r²SCAN run on Os2Al3 (I4/mmm, #139) finished: bulk modulus = 220 GPa